Within r²SCAN+rVV10, KCu2VBr8 (space group #2) is found to have an energy above the convex hull of 64 meV per atom, an E_coh of 3.03 eV/atom and a theoretical density of 4.22 g/cm^3.

C13H12N4O2 (space group #2) was studied in r²SCAN+rVV10, where its energy above the convex hull equals 224 meV per atom, its E_coh equals 5.07 eV/atom and its theoretical density equals 1.48 g/cm^3.

Within r²SCAN+rVV10, C14H4N2O8Zn2 (space group #136) is found to have an energy above the convex hull of 201 meV per atom, an E_coh of 5.67 eV/atom and a theoretical density of 1.54 g/cm^3.

Cs2MgVCl6 (space group P-3m1) was studied in r²SCAN+U+rVV10, where its energy above the convex hull equals 6 meV per atom and its theoretical density equals 3.38 g/cm^3.

SbO2(OH) (space group #43) was studied in DFT (r2SCAN), where its energy above the convex hull equals 25 meV per atom, its E_coh equals 3.96 eV/atom, its theoretical density equals 4.05 g/cm^3 and its SOC-corrected formation energy equals -1.271 eV/atom.

Within r²SCAN+rVV10, Cs6SrBr8 (space group R-3) is found to have an energy above the convex hull of 35 meV per atom, an E_coh of 3.34 eV/atom and a theoretical density of 3.91 g/cm^3.

Within DFT (r2SCAN), SrY2F8 (space group #123) is found to have an energy above the convex hull of 91 meV per atom, an E_coh of 5.89 eV/atom and a theoretical density of 4.09 g/cm^3.

Within r²SCAN+rVV10, C3H10Cl2N2Pt (space group #57) is found to have an energy above the convex hull of 139 meV per atom, an E_coh of 3.97 eV/atom, a theoretical density of 3.11 g/cm^3 and a SOC-corrected formation energy of -0.364 eV/atom.

CsLiCeCl5 (space group #15) was studied in r²SCAN+U, where its energy above the convex hull equals 47 meV per atom and its theoretical density equals 2.75 g/cm^3.

LiCo(SO4)(OH) (space group #14) was studied in r²SCAN+U, where its energy above the convex hull equals 0.0 meV per atom and its theoretical density equals 3.31 g/cm^3.

Within DFT (r2SCAN), Li4NCl (space group R-3m) is found to have an energy above the convex hull of 0.0 meV per atom, an E_coh of 3.07 eV/atom and a theoretical density of 1.71 g/cm^3.

Within r²SCAN+rVV10, Ca3PI3 (space group #11) is found to have an energy above the convex hull of 10 meV per atom, an E_coh of 3.83 eV/atom, a theoretical density of 3.79 g/cm^3 and a SOC-corrected formation energy of -1.735 eV/atom.

Rb2LiNbTe4 (space group #70) was studied in r²SCAN+rVV10, where its energy above the convex hull equals 38 meV per atom, its E_coh equals 3.42 eV/atom, its theoretical density equals 4.28 g/cm^3 and its SOC-corrected formation energy equals -0.911 eV/atom.

Within r²SCAN+rVV10, C3H9Cl3GaOP (space group #9) is found to have an energy above the convex hull of 0.0 meV per atom, an E_coh of 3.90 eV/atom and a theoretical density of 1.86 g/cm^3.